Li2AgAl in Fm-3m, cubic by r2SCAN, from the Fermi surface -> average plasma frequency 8.09 eV
YBeBr in P-3m1 by anisotropic Eliashberg theory in PBEsol -> T_c obtained by solving the anisotropic Eliashberg equations 3.7 K
LuAl2GeSi in P3m1, trigonal by r²SCAN -> calculated E_g 0.00 eV
FeBe4Si in F-43m by GGA-PBE -> magnetization M 0.00 μB/atom
Ga4PAs3 in Pm, monoclinic, at 1 GPa by PBEsol+D3 -> mean atomic volume 21.8 Å^3/atom
U2TaC3 in R-3m, rhombohedral by BEEF-vdW -> magnetization M 0.00 μB/atom
Ba3La8CdSe16 in P-4 by HSE -> calculated E_g 2.04 eV
HfSiO4 in Cmmm, orthorhombic by GGA-PBEsol -> low-frequency dielectric constant 21.8; vs experiment: HfSiO4 (amorphous): static permittivity 11